{"compound": "RuNiBa2Te6", "space_group": "P21/m", "method": "r2SCAN", "density [g/cm³]": 6.53, "energy above competing phases [meV/atom]": 211, "cohesive energy [eV/atom]": 3.69, "states at Fermi level [per eV per atom]": 0.36}
{"compound": "AlN (aluminium nitride)", "space_group": "Fm-3m", "system": "non-spin-polarized", "experiment": "AlN (wurtzite, P63mc): density 3230 kg/m³ (300 K), cohesive energy 5.83 eV per atom", "method": "r2SCAN", "density [g/cm³]": 4.14, "cohesive energy [eV/atom]": 5.65}
{"compound": "Ba2WRe2O12", "space_group": "P-1", "method": "r2SCAN", "density [g/cm³]": 5.49, "energy above competing phases [meV/atom]": 35, "cohesive energy [eV/atom]": 6.01}
{"compound": "Au3Ba3O", "space_group": "C2/m", "method": "r2SCAN", "density [g/cm³]": 7.94}
{"compound": "amorphous 75.1SiO2-10.5Al2O3-14.4ZrO2 (mol%)", "method": "r2SCAN+rVV10", "remark": "a learned potential made the glass", "density [g/cm³]": 2.690, "Young's modulus [GPa]": 70.110, "mean coordination of the cations": 4.191, "mean bond length [Å]": 1.718, "formation energy [eV/atom]": -3.053}
{"compound": "Ga2ZrCl6", "space_group": "P21/c", "method": "r2SCAN+rVV10", "density [g/cm³]": 3.09, "energy above competing phases [meV/atom]": 42, "cohesive energy [eV/atom]": 3.77}
{"compound": "PdRu3Fe4", "space_group": "P-6m2", "method": "r2SCAN", "density [g/cm³]": 9.98, "energy above competing phases [meV/atom]": 178, "cohesive energy [eV/atom]": 5.06, "states at Fermi level [per eV per atom]": 0.83}
{"compound": "Hg3HfS2Cl6", "space_group": "P21/c", "method": "r2SCAN+rVV10", "density [g/cm³]": 5.68, "energy above competing phases [meV/atom]": -36, "cohesive energy [eV/atom]": 3.18}
{"compound": "Cd5BeSe6", "space_group": "C2", "system": "no spin", "method": "HSEsol", "density [g/cm³]": 5.65}
{"compound": "RuV2O6", "space_group": "P42/mnm", "method": "r2SCAN+U", "density [g/cm³]": 5.46, "energy above competing phases [meV/atom]": 26}
{"compound": "ZnSrTe2", "space_group": "Pmn21", "method": "r2SCAN", "density [g/cm³]": 5.09, "energy above competing phases [meV/atom]": 37, "cohesive energy [eV/atom]": 3.22}
{"compound": "amorphous Ge30Sb15Se37Te18", "method": "r2SCAN+rVV10", "remark": "a learned potential made the glass", "density [g/cm³]": 5.093, "Young's modulus [GPa]": 23.176, "mean coordination": 2.773, "mean bond length [Å]": 2.591, "formation energy [eV/atom]": -0.090}